Simulation summary

Within r2SCAN, Pb on the Al site (site 2 of 2) in Al2PSb [Pmc2_1, no. 26] (sublattice concentration 1/16) is found to have a calculated widest DOS gap near the Fermi level EF of 0.502 eV and a calculated E_LUMO − E_HOMO of 0.000 eV. Al4GeSiTe2 [I-4, no. 82] was studied in HSE06 with independent particles, at long wavelengths, where its long-wavelength birefringence in the independent-particle approximation with HSE06 bands equals 0.017 and its static refractive index (HSE06, independent-particle approximation) equals 3.02. Within r2SCAN + spin-orbit coupling, C15H15F3N2O2S [P-1, no. 2] is found to have a hole-band spin splitting of 0.00 meV, a spin-splitting parameter α of the valence band of 0.00 eV Å, a conduction-band spin splitting of 0.00 meV and a CB spin-splitting coefficient α of 0.00 eV Å. TaFeSi [Pnma] was studied in r2SCAN, where its cell volume per atom equals 13.6 A^3/atom. Y2HgMn4Te4O24 [P-1, no. 2] was studied in r2SCAN+U, where its bulk modulus B0 equals 106 GPa. Within r2SCAN+U, K5U2Cl12 [C2/m, no. 12] is found to have a cell volume per atom of 28.7 A^3/atom. Within r2SCAN, Cu5AuZn2 [Pbam, no. 55] is found to have a CIELAB lightness L* of 87, a CIE 1976 a* coordinate of 3, a b* of 18 and a CIELAB chroma C* of 19. Within r2SCAN, Hf4Ni2SbP [Pm] is found to have an unscreened free-electron (Drude) plasma energy of 2.87 eV, a minimum unscreened plasma energy over polarizations of 1.73 eV, a lowest-energy plasmon of 18.22 eV, a solar absorptivity of the opaque material of 49 %, a luminous transmittance of a 10 nm thick film of 34 % and a spectral extent of optical hyperbolicity of 0.00 eV. Within HSE06, a S vacancy defect in Ag2AlBS4 [I-4, no. 82] (remark: further charges may be stable) is found to have a (2+/0) defect level above the top of the valence band of 0.95 eV, a (2+/0) defect level below the bottom of the conduction band of 2.28 eV, a (0/-) defect level above the top of the valence band of 2.54 eV and a (0/-) defect level below the bottom of the conduction band of 0.69 eV. Within r2SCAN with HSE06 band edges, W on the Si site in 3C-carborundum [F-43m, no. 216] is found to have a zero-phonon energy for hole capture at a centre of charge +1 of 1.29 eV, a reorganisation energy λ for hole capture by a centre of charge +1 of 0.27 eV, an average phonon energy ⟨ħω⟩ for hole trapping at a defect of charge +1 of 93 meV and a vertical emission energy for radiative hole capture by the +1 state of 1.02 eV. InGaAl2N3P [Pm, no. 6] was studied in r2SCAN (remark: without LO-TO splitting), where its highest Γ-point phonon frequency equals 618 cm⁻¹. BaAg6Cl12 [R-3, no. 148] was studied in r2SCAN+rVV10, where its electronic DOS at the Fermi energy equals 0.65 per eV per atom. Within r2SCAN, U3Ni4Si4 [Immm] is found to have a silicon 3p occupation number per atom of 2.8 and a barycentre of the filled part of the Si 3p band referenced to the Fermi energy of -3.19 eV. Sc2TeI2 [R-3m, no. 166] was studied in r2SCAN+D4, where its E_exfol equals 11.28 meV/Å^2. Within r2SCAN+rVV10 with HSE06 band edges, Ca on the La site in La2MgZnTe5 [Cmc2_1, no. 36] (Wyck. 4a, frac. coords. 0 0.11 0, most defect-favoring growth limit) is found to have an energy of defect formation with the Fermi level at the gap centre of 0.44 eV. Within r2SCAN+rVV10 shifted to the HSE06 gap, PaS2Br2 [C2/m] is found to have a long-wavelength limit of the optical refractive index n∞ of 2.20, an optical permittivity ε_opt of 4.85, a 589 nm refractive index of 2.80, a long-wavelength birefringence of 0.373, a birefringence Δn at 589 nm of 1.600 and an energy at which direct absorption first reaches 1 per micrometre of 1.90 eV.